spin-polarised G0W0 from r²SCAN+U predicts that Cr₃Mo₂O₁₂ [#8] (start: r²SCAN+U) has a margin from the conduction edge up to the lowest empty d level by G0W0 from r2SCAN+U of 0.00 eV.